Calculated properties

According to hybrid DFT (HSE06), MgZrAg (#194) has a volume of the unit cell (6 atoms) of 119.3 Å³.

At the DFT (r2SCAN) level, RhCu (#141) shows a volume of the unit cell (8 atoms) of 102.3 Å³.